crystal, symmetry, method, result
NiPd7Al8, R3, MACE-MPA-0 (machine-learned potential), unit cell volume (hexagonal axes) 689.3 Å³; number of atoms in the cell 48
AgAuBrI, P3m1, PBE+D3(BJ), volume of the unit cell (12 atoms) 344.0 Å³